First-principles data

formula	symmetry	theory	result
RhCu12Ga3	P4/mmm, #123	DFT (r2SCAN)	unit cell volume (Z = 1) 194.1 Å³; volume per atom 12.13 Å³
HfGeBr4Cl2	P1, #1	DFT (r2SCAN)	unit cell volume 255.4 Å³; number of formula units Z 1; volume per atom 31.93 Å³
AgInTe2	R-3m, #166	PET-OMAD-S (machine-learned potential)	unit cell volume (hexagonal axes, Z = 3) 313.4 Å³; volume per atom 26.11 Å³
BaMgZn2Ge2	C2/m	DFT (PBEsol)	unit cell volume 255.4 Å³; number of formula units Z 2